{"formula": "InTa3O9 (indium tantalum oxide)", "sg": "#62", "xc": "r2SCAN shifted to the HSE06 gap", "refractive index n (λ → ∞)": 2.22, "high-frequency dielectric constant ε∞": 4.93, "589 nm refractive index": 2.28, "Δn (long-wavelength limit)": 0.085, "birefringence (λ = 589 nm)": 0.099, "Abbe number Vd": 28}
{"formula": "RbCrSe2 (rubidium chromium selenide)", "sg": "#160", "xc": "r2SCAN shifted to the HSE06 gap", "refractive index n (λ → ∞)": 2.64, "high-frequency dielectric constant ε∞": 6.97, "589 nm refractive index": 3.26, "Δn (long-wavelength limit)": 0.271, "birefringence (λ = 589 nm)": 0.632, "direct-transition absorption onset at α = 1 × 10⁴ cm⁻¹ [eV]": 2.14}
{"formula": "K2NiCr2Se6 (potassium nickel chromium selenide)", "sg": "#12", "xc": "r2SCAN shifted to the HSE06 gap", "refractive index n (λ → ∞)": 3.16, "high-frequency dielectric constant ε∞": 9.99, "589 nm refractive index": 2.67, "Δn (long-wavelength limit)": 0.800, "birefringence (λ = 589 nm)": 0.285, "direct-transition absorption onset at α = 1 × 10⁴ cm⁻¹ [eV]": 1.05}
{"formula": "BaGaF5 (barium gallium fluoride)", "sg": "#19", "xc": "r2SCAN shifted to the HSE06 gap", "refractive index n (λ → ∞)": 1.51, "high-frequency dielectric constant ε∞": 2.28, "589 nm refractive index": 1.52, "Δn (long-wavelength limit)": 0.011, "birefringence (λ = 589 nm)": 0.012, "Abbe number Vd": 100}
{"formula": "Ba3PbTe4 (barium lead telluride)", "sg": "#47", "xc": "r2SCAN+rVV10 shifted to the HSE06 gap", "refractive index n (λ → ∞)": 2.71, "high-frequency dielectric constant ε∞": 7.35, "589 nm refractive index": 3.34, "Δn (long-wavelength limit)": 0.160, "birefringence (λ = 589 nm)": 0.909, "direct-transition absorption onset at α = 1 × 10⁴ cm⁻¹ [eV]": 2.20}
{"formula": "CdGa2SeS3", "sg": "P1", "xc": "r2SCAN shifted to the HSE06 gap", "refractive index n (λ → ∞)": 2.37, "high-frequency dielectric constant ε∞": 5.61, "589 nm refractive index": 2.50, "Δn (long-wavelength limit)": 0.026, "birefringence (λ = 589 nm)": 0.029, "Abbe number Vd": 14}
{"formula": "CaNi2O4 (calcium nickel oxide)", "sg": "#12", "xc": "r2SCAN+U shifted to the HSE06 gap", "refractive index n (λ → ∞)": 2.40, "high-frequency dielectric constant ε∞": 5.75, "589 nm refractive index": 2.76, "Δn (long-wavelength limit)": 0.104, "birefringence (λ = 589 nm)": 0.333, "direct-transition absorption onset at α = 1 × 10⁴ cm⁻¹ [eV]": 2.01}
{"formula": "GaSiTe3", "sg": "#12", "xc": "r2SCAN+rVV10 shifted to the HSE06 gap", "refractive index n (λ → ∞)": 3.19, "high-frequency dielectric constant ε∞": 10.2, "589 nm refractive index": 3.72, "Δn (long-wavelength limit)": 0.356, "birefringence (λ = 589 nm)": 0.579, "direct-transition absorption onset at α = 1 × 10⁴ cm⁻¹ [eV]": 1.58}
{"formula": "Ba4Te3F2", "sg": "#12", "xc": "r2SCAN+rVV10 shifted to the HSE06 gap", "refractive index n (λ → ∞)": 2.25, "high-frequency dielectric constant ε∞": 5.07, "589 nm refractive index": 2.43, "Δn (long-wavelength limit)": 0.137, "birefringence (λ = 589 nm)": 0.212, "direct-transition absorption onset at α = 1 × 10⁴ cm⁻¹ [eV]": 2.64}
{"formula": "K3Al2Bi3 intermetallic", "sg": "#63", "xc": "r2SCAN+rVV10 shifted to the HSE06 gap", "refractive index n (λ → ∞)": 3.17, "high-frequency dielectric constant ε∞": 10.0, "589 nm refractive index": 4.06, "Δn (long-wavelength limit)": 0.717, "birefringence (λ = 589 nm)": 1.408, "direct-transition absorption onset at α = 1 × 10⁴ cm⁻¹ [eV]": 0.86}
{"formula": "YFeGe2O7", "sg": "C2/m", "xc": "r2SCAN+U shifted to the HSE06 gap", "refractive index n (λ → ∞)": 1.88, "high-frequency dielectric constant ε∞": 3.53, "589 nm refractive index": 1.92, "Δn (long-wavelength limit)": 0.050, "birefringence (λ = 589 nm)": 0.056, "Abbe number Vd": 31}
{"formula": "BiSbSe3", "sg": "#62", "xc": "r2SCAN+rVV10 shifted to the HSE06 gap", "refractive index n (λ → ∞)": 3.77, "high-frequency dielectric constant ε∞": 14.2, "589 nm refractive index": 5.08, "Δn (long-wavelength limit)": 0.309, "birefringence (λ = 589 nm)": 0.650, "direct-transition absorption onset at α = 1 × 10⁴ cm⁻¹ [eV]": 1.56}